DFT results

VGa3 (I4/mmm)
functional: r2SCAN meta-GGA
V 3d partial density of states at the Fermi level per eV per V atom: 0.67
Ga 4s partial density of states at the Fermi level per eV per Ga atom: 0.001
Ga 4p partial density of states at the Fermi level per eV per Ga atom: 0.018

Sc<sub>5</sub>ZrRh<sub>4</sub> (P4/mmm)
functional: r2SCAN meta-GGA
Sc 3d partial density of states at the Fermi level per eV per Sc atom: 0.36
Zr 4d partial density of states at the Fermi level per eV per Zr atom: 1.02
Rh 4d partial density of states at the Fermi level per eV per Rh atom: 0.29

MoMn3N (Pm-3m)
functional: r2SCAN meta-GGA
Mo 4d partial density of states at the Fermi level per eV per Mo atom: 1.19
Mn 3d partial density of states at the Fermi level per eV per Mn atom: 0.32
N 2p partial density of states at the Fermi level per eV per N atom: 0.076

Cu<sub>8</sub>AlSi<sub>2</sub> (Immm)
functional: r2SCAN meta-GGA
Cu 3d partial density of states at the Fermi level per eV per Cu atom: 0.094
Al 3p partial density of states at the Fermi level per eV per Al atom: 0.36
Si 3p partial density of states at the Fermi level per eV per Si atom: 0.40

Sc<sub>2</sub>Zn<sub>2</sub>Al (Immm)
functional: r2SCAN meta-GGA
Sc 3d partial density of states at the Fermi level per eV per Sc atom: 1.54
Zn 3d partial density of states at the Fermi level per eV per Zn atom: 0.017
Al 3p partial density of states at the Fermi level per eV per Al atom: 0.28

Fe3CoPt12 (P4/mmm)
functional: r2SCAN meta-GGA
Fe 3d partial density of states at the Fermi level per eV per Fe atom: 0.37
Co 3d partial density of states at the Fermi level per eV per Co atom: 0.46
Pt 5d partial density of states at the Fermi level per eV per Pt atom: 0.78

Ag<sub>6</sub>ZrF<sub>12</sub> (R-3)
functional: r2SCAN meta-GGA
Ag 4d partial density of states at the Fermi level per eV per Ag atom: 1.01
Zr 4d partial density of states at the Fermi level per eV per Zr atom: 0.031
F 2p partial density of states at the Fermi level per eV per F atom: 0.20

IrZn<sub>4</sub>Ga (C2/c)
functional: r2SCAN meta-GGA
Ir 5d partial density of states at the Fermi level per eV per Ir atom: 0.23
Zn 3d partial density of states at the Fermi level per eV per Zn atom: 0.004
Ga 4s partial density of states at the Fermi level per eV per Ga atom: 0.019
Ga 4p partial density of states at the Fermi level per eV per Ga atom: 0.20

CaZrPt (P4/nmm)
functional: r2SCAN meta-GGA
Ca 3d partial density of states at the Fermi level per eV per Ca atom: 0.48
Zr 4d partial density of states at the Fermi level per eV per Zr atom: 0.92
Pt 5d partial density of states at the Fermi level per eV per Pt atom: 0.12

LaYRh<sub>2</sub> (P4/mmm)
functional: r2SCAN meta-GGA
La 5d partial density of states at the Fermi level per eV per La atom: 0.41
La 4f partial density of states at the Fermi level per eV per La atom: 0.041
Y 4d partial density of states at the Fermi level per eV per Y atom: 0.25
Rh 4d partial density of states at the Fermi level per eV per Rh atom: 0.55

Ti<sub>4</sub>SbAsN<sub>2</sub> (P-6m2)
functional: r2SCAN meta-GGA
Ti 3d partial density of states at the Fermi level per eV per Ti atom: 0.80
Sb 5s partial density of states at the Fermi level per eV per Sb atom: 0.015
Sb 5p partial density of states at the Fermi level per eV per Sb atom: 0.52
As 4s partial density of states at the Fermi level per eV per As atom: 0.011
As 4p partial density of states at the Fermi level per eV per As atom: 0.12
N 2p partial density of states at the Fermi level per eV per N atom: 0.069

Co<sub>2</sub>VTe<sub>3</sub> (P2<sub>1</sub>/m)
functional: r2SCAN+rVV10
Co 3d partial density of states at the Fermi level per eV per Co atom: 0.38
V 3d partial density of states at the Fermi level per eV per V atom: 0.32
Te 5s partial density of states at the Fermi level per eV per Te atom: 0.005
Te 5p partial density of states at the Fermi level per eV per Te atom: 0.20

Ca2Au3Sn2 (R-3m)
functional: r2SCAN meta-GGA
Ca 3d partial density of states at the Fermi level per eV per Ca atom: 0.29
Au 5d partial density of states at the Fermi level per eV per Au atom: 0.088
Sn 5s partial density of states at the Fermi level per eV per Sn atom: 0.029
Sn 5p partial density of states at the Fermi level per eV per Sn atom: 0.50

BaLaCu<sub>2</sub>As<sub>2</sub> (P-3m1)
functional: r2SCAN meta-GGA
Ba 5d partial density of states at the Fermi level per eV per Ba atom: 1.06
La 5d partial density of states at the Fermi level per eV per La atom: 1.39
La 4f partial density of states at the Fermi level per eV per La atom: 0.092
Cu 3d partial density of states at the Fermi level per eV per Cu atom: 0.066
As 4s partial density of states at the Fermi level per eV per As atom: 0.003
As 4p partial density of states at the Fermi level per eV per As atom: 0.10

Fe<sub>2</sub>Ni<sub>9</sub>Ir (P4/mmm)
functional: r2SCAN meta-GGA
Fe 3d partial density of states at the Fermi level per eV per Fe atom: 0.39
Ni 3d partial density of states at the Fermi level per eV per Ni atom: 0.82
Ir 5d partial density of states at the Fermi level per eV per Ir atom: 1.23

Ca<sub>4</sub>CuAu (C2/c)
functional: r2SCAN meta-GGA
Ca 3d partial density of states at the Fermi level per eV per Ca atom: 0.59
Cu 3d partial density of states at the Fermi level per eV per Cu atom: 0.043
Au 5d partial density of states at the Fermi level per eV per Au atom: 0.033

HfNi<sub>5</sub> (P6/mmm)
functional: r2SCAN meta-GGA
Hf 5d partial density of states at the Fermi level per eV per Hf atom: 0.48
Ni 3d partial density of states at the Fermi level per eV per Ni atom: 0.73

Ti<sub>4</sub>SnSb (I4mm)
functional: r2SCAN meta-GGA
Ti 3d partial density of states at the Fermi level per eV per Ti atom: 0.72
Sn 5s partial density of states at the Fermi level per eV per Sn atom: 0.003
Sn 5p partial density of states at the Fermi level per eV per Sn atom: 0.086
Sb 5s partial density of states at the Fermi level per eV per Sb atom: 0.003
Sb 5p partial density of states at the Fermi level per eV per Sb atom: 0.066

BaPd<sub>2</sub>SnP (P4/nmm)
functional: r2SCAN meta-GGA
Ba 5d partial density of states at the Fermi level per eV per Ba atom: 0.44
Pd 4d partial density of states at the Fermi level per eV per Pd atom: 0.37
Sn 5s partial density of states at the Fermi level per eV per Sn atom: 0.070
Sn 5p partial density of states at the Fermi level per eV per Sn atom: 0.40
P 3p partial density of states at the Fermi level per eV per P atom: 0.69

Sc<sub>6</sub>Cu<sub>5</sub>Si (Cmmm)
functional: r2SCAN meta-GGA
Sc 3d partial density of states at the Fermi level per eV per Sc atom: 0.77
Cu 3d partial density of states at the Fermi level per eV per Cu atom: 0.10
Si 3p partial density of states at the Fermi level per eV per Si atom: 0.19

NdRhSi<sub>3</sub> (I4mm)
functional: r2SCAN meta-GGA
Nd 5d partial density of states at the Fermi level per eV per Nd atom: 0.34
Rh 4d partial density of states at the Fermi level per eV per Rh atom: 0.30
Si 3p partial density of states at the Fermi level per eV per Si atom: 0.23

Yb3Sn5 (Cmcm)
functional: r2SCAN meta-GGA
Yb 5d partial density of states at the Fermi level per eV per Yb atom: 0.33
Yb 4f partial density of states at the Fermi level per eV per Yb atom: 0.56
Sn 5s partial density of states at the Fermi level per eV per Sn atom: 0.031
Sn 5p partial density of states at the Fermi level per eV per Sn atom: 0.27

KCuPuSeS<sub>2</sub> (P2<sub>1</sub>/m)
functional: r2SCAN+rVV10
Cu 3d partial density of states at the Fermi level per eV per Cu atom: 0.24
Pu 6d partial density of states at the Fermi level per eV per Pu atom: 0.082
Pu 5f partial density of states at the Fermi level per eV per Pu atom: 1.97
Se 4p partial density of states at the Fermi level per eV per Se atom: 0.33
S 3p partial density of states at the Fermi level per eV per S atom: 0.041

Ru<sub>2</sub>FeSi (P4/mmm)
functional: r2SCAN meta-GGA
Ru 4d partial density of states at the Fermi level per eV per Ru atom: 0.40
Fe 3d partial density of states at the Fermi level per eV per Fe atom: 0.35
Si 3p partial density of states at the Fermi level per eV per Si atom: 0.10

Gd<sub>3</sub>Ni<sub>2</sub>Rh<sub>2</sub>Si<sub>4</sub> (Immm)
functional: r2SCAN meta-GGA
Gd 5d partial density of states at the Fermi level per eV per Gd atom: 0.62
Gd 4f partial density of states at the Fermi level per eV per Gd atom: 0.026
Ni 3d partial density of states at the Fermi level per eV per Ni atom: 0.43
Rh 4d partial density of states at the Fermi level per eV per Rh atom: 0.23
Si 3p partial density of states at the Fermi level per eV per Si atom: 0.30

ErPdAs (Pnma)
functional: r2SCAN meta-GGA
Er 5d partial density of states at the Fermi level per eV per Er atom: 0.031
Pd 4d partial density of states at the Fermi level per eV per Pd atom: 0.005
As 4s partial density of states at the Fermi level per eV per As atom: 0.00
As 4p partial density of states at the Fermi level per eV per As atom: 0.004

Sc2NiSi (P21/m)
functional: r2SCAN meta-GGA
Sc 3d partial density of states at the Fermi level per eV per Sc atom: 0.21
Ni 3d partial density of states at the Fermi level per eV per Ni atom: 0.11
Si 3p partial density of states at the Fermi level per eV per Si atom: 0.13

TiPdCuSn (F-43m)
functional: r2SCAN meta-GGA
Ti 3d partial density of states at the Fermi level per eV per Ti atom: 1.26
Pd 4d partial density of states at the Fermi level per eV per Pd atom: 0.21
Cu 3d partial density of states at the Fermi level per eV per Cu atom: 0.052
Sn 5s partial density of states at the Fermi level per eV per Sn atom: 0.019
Sn 5p partial density of states at the Fermi level per eV per Sn atom: 0.17

Sc<sub>5</sub>Co<sub>2</sub>IrIn<sub>2</sub> (P4/mbm)
functional: r2SCAN meta-GGA
Sc 3d partial density of states at the Fermi level per eV per Sc atom: 0.56
Co 3d partial density of states at the Fermi level per eV per Co atom: 0.36
Ir 5d partial density of states at the Fermi level per eV per Ir atom: 0.12
In 5s partial density of states at the Fermi level per eV per In atom: 0.029
In 5p partial density of states at the Fermi level per eV per In atom: 0.33

Cu3CrS4 (P-43m)
functional: r2SCAN meta-GGA
Cu 3d partial density of states at the Fermi level per eV per Cu atom: 0.17
Cr 3d partial density of states at the Fermi level per eV per Cr atom: 0.99
S 3p partial density of states at the Fermi level per eV per S atom: 0.18

TaW<sub>2</sub>Se<sub>2</sub>S<sub>4</sub> (P3m1)
functional: r2SCAN+rVV10
Ta 5d partial density of states at the Fermi level per eV per Ta atom: 0.74
W 5d partial density of states at the Fermi level per eV per W atom: 0.017
Se 4p partial density of states at the Fermi level per eV per Se atom: 0.17
S 3p partial density of states at the Fermi level per eV per S atom: 0.006

Pt<sub>5</sub>In (Cmmm)
functional: r2SCAN meta-GGA
Pt 5d partial density of states at the Fermi level per eV per Pt atom: 1.06
In 5s partial density of states at the Fermi level per eV per In atom: 0.092
In 5p partial density of states at the Fermi level per eV per In atom: 0.12